Simulation summary

Pb₂VO₂(SeO₃)₂Cl in P2₁ was studied in r2SCAN, where its energy above hull equals 0.0 meV/atom, its cohesive energy equals 4.28 eV/atom, its density equals 5.88 g/cm³ and its formation energy with spin-orbit coupling equals -1.417 eV/atom. Experimentally, Pb2VO2(SeO3)2Cl (monoclinic) has a density of 5.926 g/cm³ (calculated from X-ray cell).
ordered K₀.₇₅Na₀.₂₅Br in Cmmm was studied in r²SCAN+rVV10, where its energy above hull equals 17 meV/atom, its cohesive energy equals 3.15 eV/atom and its density equals 2.93 g/cm³.
Within r²SCAN+rVV10, Rb₂PdCl₄ in P4/mmm is found to have an energy above hull of 0.0 meV/atom, a cohesive energy of 3.29 eV/atom and a density of 3.17 g/cm³.
FrLuZnTe₃ in Cmcm was studied in r²SCAN+rVV10, where its energy above hull equals 0.0 meV/atom, its density equals 6.61 g/cm³ and its formation energy with spin-orbit coupling equals -1.226 eV/atom.
Within r²SCAN+rVV10, GeSb₂Te₄ in R3m is found to have an energy above hull of 15 meV/atom, a cohesive energy of 2.91 eV/atom, a density of 6.30 g/cm³ and a formation energy with spin-orbit coupling of -0.090 eV/atom. In experiments on GeSb2Te4 (phase not stated), the formation enthalpy is -92 kJ/mol. In experiments on GeSb2Te4 (stable, layered, R-3m), the density is 6.467 g/cm³ (calculated from lattice parameters).
Within r²SCAN+rVV10, C16H10AgClN4O6 in P-1 is found to have an energy above hull of 505 meV/atom, a cohesive energy of 4.98 eV/atom and a density of 2.00 g/cm³.
ordered PbTe₀.₅Se₀.₅ in R-3m was studied in r²SCAN+rVV10, where its energy above hull equals 8 meV/atom, its cohesive energy equals 3.42 eV/atom, its density equals 8.20 g/cm³ and its formation energy with spin-orbit coupling equals -0.472 eV/atom.
Within r2SCAN, Sr₂MgF₆ in I4/mmm is found to have an energy above hull of 66 meV/atom, a cohesive energy of 5.21 eV/atom and a density of 4.36 g/cm³.
Within r2SCAN, KNaAmNbO₅ in P4/nmm is found to have an energy above hull of 0.0 meV/atom, a cohesive energy of 5.54 eV/atom, a density of 5.92 g/cm³ and a formation energy with spin-orbit coupling of -2.794 eV/atom.
Within r²SCAN+rVV10, C₂₀H₁₂B₂Br₂ in P2₁/c is found to have an energy above hull of 128 meV/atom, a cohesive energy of 5.52 eV/atom and a density of 1.87 g/cm³.
C₁₃H₂₂O₃ in P2₁ was studied in r²SCAN+rVV10, where its energy above hull equals 107 meV/atom, its cohesive energy equals 4.50 eV/atom and its density equals 1.35 g/cm³.
Cs₆Mn₃Cl₁₄ in P3 was studied in r²SCAN+U+rVV10, where its energy above hull equals 73 meV/atom and its density equals 3.01 g/cm³.
Rb₄NaPa₃Te₈ in R-3m was studied in r²SCAN+rVV10, where its energy above hull equals 22 meV/atom, its cohesive energy equals 4.02 eV/atom, its density equals 5.64 g/cm³ and its formation energy with spin-orbit coupling equals -1.195 eV/atom.
Within r2SCAN, NaNbS₆ in Cc is found to have an energy above hull of 0.0 meV/atom, a cohesive energy of 3.93 eV/atom and a density of 2.95 g/cm³.
Within r2SCAN, K₃NaTe₂O₈ in P-3m1 is found to have an energy above hull of 50 meV/atom, a cohesive energy of 3.72 eV/atom, a density of 3.58 g/cm³ and a formation energy with spin-orbit coupling of -1.500 eV/atom.
Rb₃CuHg₂F₉ in C2/m was studied in r2SCAN, where its energy above hull equals 11 meV/atom, its cohesive energy equals 3.23 eV/atom, its density equals 5.90 g/cm³ and its formation energy with spin-orbit coupling equals -2.224 eV/atom.
Within r²SCAN+rVV10, K₂CuBr₅ in I4mm is found to have an energy above hull of 42 meV/atom, a cohesive energy of 2.79 eV/atom and a density of 3.67 g/cm³.
Within r2SCAN, Ba₂IrTaO₆ in Fm-3m is found to have an energy above hull of 16 meV/atom, a cohesive energy of 6.29 eV/atom, a density of 9.24 g/cm³ and a formation energy with spin-orbit coupling of -2.682 eV/atom.
K₄TlPu₃O₁₂ in Fmmm was studied in r2SCAN, where its energy above hull equals 41 meV/atom, its cohesive energy equals 4.82 eV/atom, its density equals 6.45 g/cm³ and its formation energy with spin-orbit coupling equals -2.414 eV/atom.
CaTiN₂ in P4/nmm was studied in r2SCAN, where its energy above hull equals 0.0 meV/atom, its cohesive energy equals 5.73 eV/atom and its density equals 3.58 g/cm³.
RbCaCuH₄ in P2₁/m was studied in r2SCAN, where its energy above hull equals 0.0 meV/atom, its cohesive energy equals 2.72 eV/atom and its density equals 3.00 g/cm³.
Within r2SCAN, Tl3NpF7 in Cm is found to have an energy above hull of 2 meV/atom, a cohesive energy of 4.41 eV/atom, a density of 7.30 g/cm³ and a formation energy with spin-orbit coupling of -2.831 eV/atom.
Within r²SCAN+U, V₂O₃ in Pbca is found to have an energy above hull of 25 meV/atom and a density of 4.98 g/cm³. As measured, V2O3 (corundum, R-3c) has a density of 4.87 g/cm³ (given as specific gravity).
Within r²SCAN+rVV10, InCl in Cmcm is found to have an energy above hull of 7 meV/atom, a cohesive energy of 2.98 eV/atom and a density of 4.44 g/cm³. Experimentally, it has a density of 4.18 g/cm³ (red form). Experimentally, InCl (P213) has a cohesive energy of 2.95 eV per atom.
Within r²SCAN+rVV10, TlAlI₄ in P2₁/c is found to have an energy above hull of 0.0 meV/atom, a cohesive energy of 2.77 eV/atom, a density of 4.95 g/cm³ and a formation energy with spin-orbit coupling of -0.741 eV/atom.
Within r²SCAN+rVV10, K₃Pr₂ErTe₆ in C2/m (remark: 4f levels left out) is found to have an energy above hull of 5 meV/atom, a density of 5.07 g/cm³ and a formation energy with spin-orbit coupling of -1.644 eV/atom.
Within r²SCAN+rVV10, C₆H₁₈Cl₂O₆P₂Pd in Cc is found to have an energy above hull of 162 meV/atom, a cohesive energy of 4.02 eV/atom and a density of 1.98 g/cm³.
LaUPu₂O₈ in Pmmm was studied in r²SCAN+U, where its energy above hull equals 29 meV/atom and its density equals 10.1 g/cm³.
MgSb2H2F14 in Pnma was studied in r2SCAN, where its energy above hull equals 4 meV/atom, its cohesive energy equals 3.77 eV/atom, its density equals 3.33 g/cm³ and its formation energy with spin-orbit coupling equals -2.515 eV/atom.
CsCaNpBr₆ in P-31c was studied in r²SCAN+rVV10, where its energy above hull equals 58 meV/atom, its cohesive energy equals 3.93 eV/atom, its density equals 4.01 g/cm³ and its formation energy with spin-orbit coupling equals -2.033 eV/atom.
NaPuSn₂Te₄ in P2/m was studied in r²SCAN+rVV10, where its energy above hull equals 54 meV/atom, its cohesive energy equals 3.49 eV/atom and its density equals 6.54 g/cm³.
Within r²SCAN+rVV10, AsTe₂ in P2₁ is found to have an energy above hull of 48 meV/atom, a cohesive energy of 2.65 eV/atom, a density of 5.89 g/cm³ and a formation energy with spin-orbit coupling of 0.043 eV/atom.